Crystal	Space group	Case	Method	Result
Y$_3$CBi	Pm$\bar{3}$m	-	DFT-r2SCAN	density of states at the Fermi level with spin-orbit coupling 0.59 per eV per atom
CaZn2Sn2	C2/m	-	DFT-r2SCAN	Ca 3d PDOS at E$_F$ (states/eV/Ca atom) 0.066; Zn 3d PDOS at E$_F$ (states/eV/Zn atom) 0.003; Sn 5s PDOS at E$_F$ (states/eV/Sn atom) 0.023; Sn 5p PDOS at E$_F$ (states/eV/Sn atom) 0.091
Cs$_3$KTh$_2$S$_6$	C2/m	-	r2SCAN+rVV10	density of states effective mass for electrons 0.99 mₑ; N$_C$ (300 K) 2.5e+19 cm⁻³; spacing of the two lowest CBs 0.33 eV; m$_h$* 2.2 mₑ; valence-band density-of-states effective mass 3.3 mₑ; effective density of states in the valence band at 300 K 1.5e+20 cm⁻³
Ba$_4$MgAl	P4/mmm	on the lattice of Ba4MgIn	LAK	electronic DOS in a window of about ±0.2 eV centered on the Fermi energy 0.804 states/eV per atom
CuSiO$_3$	Pmma	-	r2SCAN+rVV10	largest spin magnetic moment in an atom-centered sphere 0.71 μ_B; stabilization energy of the best altermagnetic state over the best competing magnetic state -0.8 meV per magnetic atom
LaSc$_3$Zn$_4$	P4/mmm	point defect Hf$_{Sc}$ (site 2 of 3), 1 in 12	r2SCAN+D3(BJ)	substitution energy 0.84 eV
HfTiTa2B4	Pmm2	-	DFT-r2SCAN	formation enthalpy -0.85 eV per atom
Na$_2$Ce$_2$NpS$_6$	C2/m	-	DFT-HSE06	calculated min. direct gap 2.30 eV